Calculated properties

Compound  Symmetry  Case  Functional  Result
Ag2CdSiTe4  I-42m  neutral V_Ag, Ag-rich chemical potentials  r²SCAN+rVV10  unrelaxed E_form 0.71 eV
ScPd2Ag  P4/mmm  neutral V_Pd, Pd-rich chemical potentials  r²SCAN  unrelaxed E_form 2.16 eV; ΔM_net 0.0 μB
YNi2B2C  I4/mmm  neutral V_Ni, Ni-rich chemical potentials  r²SCAN  unrelaxed E_form 2.47 eV; ΔM_net 0.0 μB
Sr5Ir3O12  P-62m  neutral V_Ir, Ir-rich chemical potentials  r²SCAN  unrelaxed E_form 8.27 eV
Sr6YAl(BO3)6  R-3  neutral V_Al, Al-rich chemical potentials  r²SCAN  unrelaxed E_form 14.41 eV; ΔM_net 3 μB
pyrochlore Lu2Ti2O7  Fd-3m  neutral V_O, Wyckoff position 48f (0.42, 0.12, 0.12), in the O-rich limit  r²SCAN  unrelaxed E_form 6.18 eV; ΔM_net 2 μB
Nb2CP MAX phase  -  neutral V_P, P-rich chemical potentials  r²SCAN  unrelaxed E_form 2.80 eV; ΔM_net 0.0 μB
Sr3GeO5  I4cm  neutral V_Sr, under Sr-rich growth conditions, 4a site at x = 0, y = 0, z = 0  r²SCAN  unrelaxed E_form 8.99 eV
Sc9Mg3O2  P-3m1  neutral V_Sc, 6i site at (0.17, 0.83, 0.33), Sc-rich conditions  r²SCAN  unrelaxed E_form 1.66 eV
topaz (Al2SiO4F2)  -  neutral V_F, F-rich chemical potentials  r²SCAN  unrelaxed E_form 7.06 eV; ΔM_net 1 μB
LaMg3  Fm-3m  neutral Mg vacancy, site 8c at 0.25 0.25 0.25, Mg-rich  r²SCAN  unrelaxed E_form 1.12 eV
alpha-KErW2O8  -  neutral V_Er, Er-rich chemical potentials  r²SCAN  unrelaxed E_form 17.80 eV; ΔM_tot (excluding 4f moments) 1 μB
CsCu2Br3  Cmcm  neutral V_Cs, Cs-rich chemical potentials  r²SCAN+rVV10  unrelaxed E_form 3.89 eV
La6Cu2C  P21/c  neutral V_La, Wyckoff 4e, x = 0.12, y = 0.2, z = 0.44, lanthanum-rich growth conditions  r²SCAN  unrelaxed E_form 2.42 eV
Sn5Te6  R-3m  neutral V_Te, 6c position, (x, y, z) = (0, 0, 0.19), tellurium-rich environment  r²SCAN+rVV10  unrelaxed E_form 1.46 eV
ordered In0.2Al0.8Sb  Imm2  neutral V_Sb, 2b site (0, 0.5, 0.22), under Sb-rich conditions  r²SCAN+rVV10  unrelaxed E_form 3.90 eV